compound	space group	functional	result
Ta2Ge	I4/mcm	DFT (PBEsol)	conventional cell volume 198.2 Å³; number of atoms in the cell 12
PtPd	P6_3/mmc	BLYP	volume of the conventional unit cell 65.79 Å³; number of atoms in the cell 4
Cr6PdPtN2	Fm-3m	DFT-LDA	conventional cell volume (Z = 4) 428.2 Å³
TaWRu4Rh2	C2/m	PET-MAD-S 1.6 (machine-learned potential)	cell volume V (16 atoms) 228.4 Å³
Na2TaSBr5	I4mm	PET-OMat-S+D3(BJ) (machine-learned potential)	unit cell volume (Z = 2) 531.7 Å³
Li2LaAcF8	I-4	r2SCAN meta-GGA	cell volume (24 atoms) 340.8 Å³; volume per atom 14.20 Å³
TaRh	P4/nmm	DFT (PBEsol)	conventional cell volume 63.00 Å³; number of atoms in the cell 4
Sc4AlN5	Immm	r2SCAN meta-GGA	unit cell volume 216.2 Å³; number of atoms in the cell 20
MnAl7F24	P-1	r2SCAN0	cell volume V (64 atoms) 693.1 Å³
CdBr2	P-4m2	PBE+D3(BJ)	cell volume V 99.78 Å³; number of formula units Z 1
In2SeS	P3m1	PET-MAD-S 1.6+D3(BJ) (machine-learned potential)	cell volume (16 atoms) 445.2 Å³
PtNiCu2	C2/m	PET-OMat-S (machine-learned potential)	unit cell volume (Z = 2) 100.6 Å³
TaNb3P4	R-3m	DFT (PBEsol)	unit cell volume (hexagonal axes) 379.5 Å³; number of formula units Z 3; volume per atom 15.81 Å³
Mg3WP4	Pmn2_1	r2SCAN+rVV10	volume of the unit cell (16 atoms) 377.0 Å³
MoCrAs2	Pmc2_1	r2SCAN meta-GGA	unit-cell volume 130.2 Å³; number of formula units Z 2; volume per atom 16.28 Å³
LaCuAu4Al2	R-3m	r2SCAN meta-GGA	unit-cell volume (hexagonal axes) 454.8 Å³; number of formula units Z 3